First-principles data

ZnNiY₂Si₂ [Pmm2] | r²SCAN | field gradient Vzz (Ni) 2.08 ×10²¹ V/m² | field gradient's asymmetry (Ni) 0.13 | quadrupole coupling size (Ni) 8.13 MHz | highest NQR line (Ni) 4.08 MHz | field gradient Vzz (Zn) 2.98 ×10²¹ V/m² | field gradient's asymmetry (Zn) 0.32
Nb₃Sb₂S₆ [P6₃/mcm] | r²SCAN | field gradient Vzz (Nb) -5.08 ×10²¹ V/m² | field gradient's asymmetry (Nb) 0.27 | quadrupole coupling size (Nb) 39.3 MHz | highest NQR line (Nb) 6.52 MHz | field gradient Vzz (Sb) 28.9 ×10²¹ V/m² | field gradient's asymmetry (Sb) 0.00
NbSeS [P6̄m2] | r²SCAN+rVV10 | field gradient Vzz (Se) -5.09 ×10²¹ V/m² | field gradient's asymmetry (Se) 0.00 | field gradient Vzz (S) -3.62 ×10²¹ V/m² | field gradient's asymmetry (S) 0.00 | quadrupole coupling size (S) 6.07 MHz | highest NQR line (S) 3.04 MHz
NiErSi₃ [Cmmm] | r²SCAN | field gradient Vzz (Ni) -2.34 ×10²¹ V/m² | field gradient's asymmetry (Ni) 0.14 | quadrupole coupling size (Ni) 9.16 MHz | highest NQR line (Ni) 4.59 MHz
Rb3NpSn2Te6 [C2/m] | r²SCAN+rVV10 | field gradient Vzz (Sn) -1.13 ×10²¹ V/m² | field gradient's asymmetry (Sn) 0.06
AuBiAg₂Cl₆ [P1] | r²SCAN+rVV10 | field gradient Vzz (Bi) 16.3 ×10²¹ V/m² | field gradient's asymmetry (Bi) 0.31 | quadrupole coupling size (Bi) 166 MHz | highest NQR line (Bi) 27.4 MHz
Cu₃PdY₃ [Imm2] | r²SCAN | field gradient Vzz (Pd) 8.38 ×10²¹ V/m² | field gradient's asymmetry (Pd) 0.61 | quadrupole coupling size (Pd) 134 MHz | highest NQR line (Pd) 37.7 MHz
Pd₂AgSe₃ [P3̄m1] | r²SCAN | field gradient Vzz (Ag) -2.32 ×10²¹ V/m² | field gradient's asymmetry (Ag) 0.00 | field gradient Vzz (Se) 10.1 ×10²¹ V/m² | field gradient's asymmetry (Se) 0.81